tetragonal RhCu6Au (#123) by r2SCAN meta-GGA -> EFG Vzz (Rh) -2.04 ×10²¹ V/m², asymmetry parameter of the electric field gradient at Rh 0.00
tetragonal CsNaBr2 (#129), under biaxial strain of +1.5% in the (001) plane, other dimensions fixed by r2SCAN meta-GGA -> electron effective mass m* 0.38 m_0
trigonal Al2CuInO5 (#156), in the unit cell of Sc2CuInO5 by rev-vdW-DF2 (remark: doubtful) -> spin polarization P close to the Fermi level -30.90 %
monoclinic TlZrF5 (#14), p-type transport by r²SCAN + SOC -> thermopower at 600 K for a doping level of 1e+18 cm⁻³ 711 μV/K, thermopower at 600 K for a doping level of 1e+19 cm⁻³ 512 μV/K, thermopower at 600 K for a doping level of 1e+20 cm⁻³ 316 μV/K, thermopower at 600 K for a doping level of 1e+21 cm⁻³ 132 μV/K
Pb2US4 (Pbam) by r²SCAN+rVV10 -> ⟨q_Bader⟩(Pb) 1.11 e, ⟨q_Bader⟩(U) 2.12 e, ⟨q_Bader⟩(S) -1.09 e
CoGa4 (Im-3m), (100) surface, ending in 4 Ga over Co by r2SCAN meta-GGA -> workfunction 4.21 eV
alpha-aluminum(III) oxide (#167), complex formed by the O self-interstitial and Cl on the O site by HSE06 hybrid DFT (remark: shallow levels aren't counted) -> most negative stable charge state -1 e
FeRhTeO6 (P42nm) by r²SCAN+U -> size of the spin moment per iron atom with spin-orbit interaction included 3.98 μB
Cs2KUTe4 (P2/m) by r²SCAN+rVV10 -> calculated band gap 0.35 eV
ZnMnGeO4 (Pnma) by r²SCAN+U -> D_calc 5.19 g cm⁻³, E_hull (compound itself excluded from the hull) 23 meV per atom
NiTa2Cl12 (P-1), -2.4% uniaxial strain along [100] by rVV10 -> magnetization M 0.13 μ_B/atom
tetragonal MgBeSn2P4 (#82) by r²SCAN + SOC -> thermoelectric power of the undoped crystal at 900 K -84 μV/K
tetragonal Zn2PbGeP4 (#82) by HSE06 hybrid DFT (remark: doubtful) -> electron effective mass m* 0.34 m_0
monoclinic Cs2Li2SnO4 (#12) by r2SCAN meta-GGA -> electron effective mass m* 0.46 m_0
CaCr2P2 (I4/mmm) by r2SCAN meta-GGA -> number of electrons in occupied 3d states per Cr atom 5.2, Cr 3d-band center vs. EF (occupied states) -2.22 eV, number of electrons in occupied 3p states per P atom 4.1, P 3p-band center vs. EF (occupied states) -3.84 eV
trigonal AgGeIO6 (#163) by r2SCAN meta-GGA -> ⟨q_Bader⟩(Ag) 0.82 e, ⟨q_Bader⟩(Ge) 2.52 e, ⟨q_Bader⟩(I) 3.55 e, ⟨q_Bader⟩(O) -1.15 e
monoclinic C12H7N2O7Pr (#9) by r²SCAN+rVV10 -> electron effective mass mn* (density of states) 4.4 m_0, Nc at 300 K 2.3e+20 per cm³, energy distance from the lowest conduction band to the next 0.35 eV, hole effective mass mp* 11 m_0, hole DOS effective mass 11 m_0, Nv at 300 K 8.8e+20 per cm³
tetragonal Sr2Rh3ZnGa4 (#115) by r2SCAN meta-GGA -> R at λ = 450 nm 59 %, R at λ = 550 nm 53 %, R at λ = 633 nm 61 %, R at λ = 650 nm 62 %
monoclinic Ba2CdAl2O6 (#12) by MACE-MPA-0 (machine-learned potential) -> E_f -2.47 eV atom⁻¹
NaHg2GaSe3S (Cm) by PET-OMat-S (machine-learned potential) -> bulk modulus K 37 GPa
rhombohedral NaC6 (#166) by isotropic Eliashberg theory in PBEsol -> Tc (isotropic Migdal–Eliashberg) 22.0 K
Cs2Au2ZrTe4 (C222) by r²SCAN+rVV10 -> mean Bader basin volume V_Bader of Cs 37.9 Å³, mean Bader basin volume V_Bader of Au 28.3 Å³, mean Bader basin volume V_Bader of Zr 16.3 Å³, mean Bader basin volume V_Bader of Te 41.5 Å³
AlInAs2(112) [zincblende (110)]/ZnGeAs2(110) junction, coincidence cell 2 by r²SCAN+rVV10 with dielectric-dependent hybrid r²SCAN band edges (remark: not checked against measurements) -> valence band lineup (AlInAs2 measured from ZnGeAs2) -0.28 eV, conduction band lineup (AlInAs2 measured from ZnGeAs2) 0.33 eV
triclinic CsRbFe2Br8 (#2) by r²SCAN+U+rVV10 -> EFG Vzz (Cs) 5.72 ×10²¹ V/m², asymmetry parameter of the electric field gradient at Cs 0.96, magnitude of the Cs quadrupole coupling constant 0.474 MHz, highest-frequency Cs NQR line 0.092 MHz, EFG Vzz (Rb) -3.19 ×10²¹ V/m², asymmetry parameter of the electric field gradient at Rb 0.69
SrZrO3/La0.5Bi0.5InO3 on KTaO3(001) by a dielectric-dependent hybrid + SOC (remark: this method failed a lab check: barrier for electrons) -> conduction band lineup (La0.5Bi0.5InO3 measured from SrZrO3) -0.594 eV
monoclinic C16H12N2S2 (#11) by r²SCAN+rVV10 -> number of electrons in occupied 2p states per C atom 2.8, DOS-weighted average of E − E_VBM over occupied C 2p states -5.25 eV, number of electrons in occupied 1s states per H atom 0.7, DOS-weighted average of E − E_VBM over occupied H 1s states -6.02 eV, number of electrons in occupied 2p states per N atom 3.3, DOS-weighted average of E − E_VBM over occupied N 2p states -3.93 eV
tetragonal Rb3TiF7(110) (#127), top layer a half layer of Rb2F2, then Rb by r2SCAN meta-GGA -> outward displacement of the outermost Rb atoms relative to the slab centre -0.43 Å, outward displacement of the outermost F atoms relative to the slab centre -0.36 Å
tetragonal La2Co4Ge3Sb (#99) by r2SCAN meta-GGA -> bulk modulus K 101 GPa
cubic LiAlCr4Te8 (#216) by r²SCAN + SOC -> orbital magnetic moment of aluminum with spins along the a axis 0.003 μB, orbital magnetic moment of chromium with spins along the a axis 0.018 μB
BiSb3Te3 (R-3m) by r²SCAN+rVV10 -> κ-weighted median phonon MFP (r2SCAN, BTE, 300 K) 12.5 nm, proportion of heat-carrying phonon scattering due to four-phonon interactions in an r2SCAN BTE calculation at 300 K 11.2 %
tetragonal AcHg2F8 (#97) by r2SCAN meta-GGA -> E_f -2.46 eV atom⁻¹
K2Te(111)/trigonal SiO2(01-11) interface by r²SCAN+rVV10 -> work of interfacial separation 0.0979 J m-2, interface dipole potential step ΔV -0.415 eV